Computed values

r2SCAN+U gives ScWO4 in P2/c, no. 13 a density of 7.08 g cm⁻³. r2SCAN+U predicts that V2MoO5 in C2/c has a density of 5.41 g cm⁻³, an E_hull (compound itself excluded from the hull) of 14 meV atom⁻¹ and a DOS at EF of 0.08 per eV per atom. r²SCAN predicts that SrMgAuAg in R3m, no. 160 has a density of 6.803 g cm⁻³, a mean nearest-neighbor separation of 2.883 Å, an a of 4.704 Å, a unit-cell parameter c of 15.93 Å and a mean Sr-site bond distance (CN = 14) of 3.555 Å. r2SCAN+rVV10 predicts that C14H18N4O2S2Si in C2 has a density of 1.45 g cm⁻³. GGA-PBEsol gives Li2MnBr2Cl2 in Pmm2, no. 25 (2:2 superlattice) a density of 3.389 g cm⁻³, a mean nearest-neighbor separation of 2.561 Å, an a of 3.711 Å, a unit-cell edge length b of 10.61 Å, a unit-cell parameter c of 7.458 Å and a mean separation ⟨d⟩ between bromine and its 4 closest neighbors of 2.666 Å. r2SCAN+rVV10 predicts that a-Al21.2Zr6.4La6.1Ti4.2O62.1 (remark: a learned potential made the glass) has a density of 4.38 g cm⁻³. r²SCAN gives Zr2TlC in P63/mmc a density of 8.93 g cm⁻³, an energy of cohesion of 6.02 eV atom⁻¹ and a DOS at EF of 0.278 per eV per atom. In the lab, it shows a density of 9.17 g/cm³ (M2AX (211 MAX phase), theoretical density from lattice parameters). r²SCAN predicts that W7N8 in Ama2, no. 40 has a density of 14.67 g cm⁻³, an E_hull (compound itself excluded from the hull) of 305 meV atom⁻¹, an energy of cohesion of 6.48 eV atom⁻¹ and a DOS at EF of 0.30 per eV per atom. r²SCAN gives In2WN4 in Fd-3m, no. 227 a density of 8.68 g cm⁻³, an E_hull (compound itself excluded from the hull) of 93 meV atom⁻¹ and an energy of cohesion of 4.73 eV atom⁻¹. r2SCAN+rVV10 predicts that a-Al34.9Hf7.7O36.7N20.7 (remark: a learned potential made the glass) has a density of 4.702 g cm⁻³, a Young's modulus of elasticity of 182.216 GPa, a mean cation coordination number of 4.562, a bond length (mean) of 1.901 Å and a formation energy relative to the pure elements of -2.570 eV atom⁻¹. r2SCAN+rVV10 gives amorphous In36Sn35Si29 oxide (remark: a learned potential made the glass) a density of 5.466 g cm⁻³, a Young's modulus of elasticity of 96.181 GPa, a mean cation coordination number of 5.237, a bond length (mean) of 2.005 Å and a formation energy relative to the pure elements of -2.104 eV atom⁻¹. r²SCAN gives RaMo2TeO9 in P21 a density of 6.06 g cm⁻³, an E_hull (compound itself excluded from the hull) of -6 meV atom⁻¹ and an energy of cohesion of 5.25 eV atom⁻¹. r²SCAN gives PuFeAl in C2/m, no. 12 a density of 9.81 g cm⁻³, an E_hull (compound itself excluded from the hull) of 52 meV atom⁻¹, an energy of cohesion of 4.07 eV atom⁻¹ and a DOS at EF of 0.71 per eV per atom. r²SCAN gives NbWO4 in Cmmm, no. 65 a density of 8.238 g cm⁻³, a mean nearest-neighbor separation of 1.992 Å, an a of 7.010 Å, a unit-cell edge length b of 7.061 Å, a unit-cell parameter c of 2.775 Å and a mean W-site bond distance (CN = 6) of 2.013 Å. r2SCAN+rVV10 gives In5BiSe in P1, no. 1 a density of 7.13 g cm⁻³, an E_hull (compound itself excluded from the hull) of 43 meV atom⁻¹, an energy of cohesion of 2.80 eV atom⁻¹ and a DOS at EF of 0.29 per eV per atom. r²SCAN gives SrAuHg4 in P-6 a density of 11.86 g cm⁻³, an E_hull (compound itself excluded from the hull) of 52 meV atom⁻¹, an energy of cohesion of 1.50 eV atom⁻¹ and a DOS at EF of 0.50 per eV per atom. r²SCAN gives RbMg4P2Bi in R-3m, no. 166 a density of 3.485 g cm⁻³, a mean nearest-neighbor separation of 2.701 Å, an a of 4.462 Å, a unit-cell parameter c of 37.60 Å and an average first-shell bond length around the Mg site of 2.578 Å. r²SCAN gives CdIn2Se2S2 in F-43m, no. 216 a density of 5.35 g cm⁻³, an E_hull (compound itself excluded from the hull) of 24 meV atom⁻¹ and an energy of cohesion of 3.16 eV atom⁻¹. r²SCAN gives Ta2RhZn in C2/m, no. 12 a density of 14.06 g cm⁻³, an E_hull (compound itself excluded from the hull) of 102 meV atom⁻¹, an energy of cohesion of 5.99 eV atom⁻¹ and a DOS at EF of 0.77 per eV per atom. r2SCAN+rVV10 gives HfGeAs2 in Pmm2 a density of 8.66 g cm⁻³, an E_hull (compound itself excluded from the hull) of 113 meV atom⁻¹, an energy of cohesion of 4.76 eV atom⁻¹ and a DOS at EF of 0.16 per eV per atom. r²SCAN gives ordered Sc1.5Ga0.5N in P63/mmc, no. 194 a density of 4.52 g cm⁻³, an E_hull (compound itself excluded from the hull) of 39 meV atom⁻¹, an energy of cohesion of 5.73 eV atom⁻¹ and a DOS at EF of 0.32 per eV per atom. r²SCAN predicts that Ag2O3 in Fdd2, no. 43 (treated as non-magnetic) has a density of 7.00 g cm⁻³ and an energy of cohesion of 2.90 eV atom⁻¹. In experiments on Ag2O3 (Fdd2), the density is 7.084 g/cm³. HSE06+D3 predicts that InSBr in C2/m, no. 12 has a density of 4.233 g cm⁻³, a mean nearest-neighbor separation of 2.496 Å, an a of 14.13 Å, a unit-cell edge length b of 4.043 Å, a unit-cell parameter c of 7.287 Å and a lattice angle β of the conventional cell of 121.2 degrees. r²SCAN gives CsZnVO4·H2O in P1, no. 1 a density of 3.97 g cm⁻³, an E_hull (compound itself excluded from the hull) of 24 meV atom⁻¹ and an energy of cohesion of 4.49 eV atom⁻¹.